At the PBEsol level, rhombohedral SrRhF6 (strontium rhodium fluoride) (R-3, No. 148) (constrained to the CaRhF6 lattice) shows a frequency of the lowest Γ-point optical mode (negative values denote imaginary frequencies) of 98.25 1/cm.

At the SevenNet-l3i5 (machine-learned potential) level, trigonal RbCdInI6 (rubidium cadmium indium iodide) (P312, No. 149) shows a frequency of the lowest Γ-point optical mode (negative values denote imaginary frequencies) of 23.36 1/cm.

According to r²SCAN, monoclinic In2PAs (C2/m, No. 12) has a frequency of the lowest Γ-point optical mode (negative values denote imaginary frequencies) of 41.56 1/cm, an orientation-averaged phonon thermal conductivity at 300 K of 15.63 W/m·K and an average lattice thermal conductivity of the isotopically pure crystal at 300 K of 15.65 W/m·K.

At the r²SCAN level, orthorhombic La-Cu-In compound La4CuIn3 (Pmm2, No. 25) shows a frequency of the lowest Γ-point optical mode (negative values denote imaginary frequencies) of 26.34 1/cm.